{"compound": "monoclinic Fe8Co2Si", "space_group": "C2/m", "method": "LDA", "magnetic moment [μB/formula unit]": 20.83}
{"compound": "tetragonal Ti5FeZn4", "space_group": "P4/mmm", "method": "r²SCAN", "remark": "doubtful", "total spin moment per formula unit [μB]": 1.95}
{"compound": "BaGa2Ge2", "space_group": "I4/mmm", "method": "r2SCAN+rVV10", "magnetic moment [μB/formula unit]": 0.00}
{"compound": "Pd4Se", "space_group": "P-421c", "method": "r²SCAN", "total spin moment [μB/formula unit]": 0.00}
{"compound": "Ac2Ti3O9", "space_group": "I4/mcm", "method": "r²SCAN", "magnetic moment per formula unit [μB]": 0.00}
{"compound": "RbAu3Tl5", "space_group": "P6/mmm", "method": "r²SCAN", "magnetic moment per formula unit [μB]": 0.00}
{"compound": "Li5Sr", "space_group": "P6/mmm", "method": "r²SCAN", "total spin moment [μB per formula unit]": 0.00}
{"compound": "NbMnFe4", "space_group": "P-6m2", "method": "r²SCAN", "remark": "another spin order may be lower", "magnetic moment [μB per formula unit]": 11.55}
{"compound": "cubic Ti4C3N", "space_group": "Pm-3m", "method": "GGA-PBEsol", "magnetic moment [μB per formula unit]": 0.00}
{"compound": "Ta5Fe6GeSb4", "space_group": "P1", "method": "r²SCAN", "total magnetic moment [μB per formula unit]": 0.00}
{"compound": "CsCl-type CoFe", "method": "r²SCAN", "net moment per formula unit [μB]": 4.83}
{"compound": "Ag16Zn8MoSi7O32", "space_group": "P1", "method": "r2SCANh", "net magnetisation [μB per formula unit]": 0.00}
{"compound": "Li6V9O8(PO4)4", "space_group": "P-3m1", "method": "r2SCAN+U", "remark": "the magnetic order is undecided", "net magnetisation [μB per formula unit]": 7.00}
{"compound": "PtCdAs2P4", "space_group": "Pnnn", "method": "r²SCAN", "magnetic moment [μB/formula unit]": 0.00}
{"compound": "monoclinic Zn2TeS", "space_group": "Cm", "method": "r²SCAN", "magnetic moment [μB/formula unit]": 0.00}
{"compound": "C14 YRu2", "method": "GGA-PBE", "total spin moment [μB per formula unit]": 0.00}